First-principles data

α-quartz GeO₂ (space group P3₁21), S_O
functional: r2SCAN
(+/0) level relative to the valence band maximum: 0.80 eV

triclinic PdAuAl (space group P1̄)
functional: r2SCAN
product of resistivity and electron mean free path along the least favourable axis: 15.7 ×10⁻¹⁶ Ω m²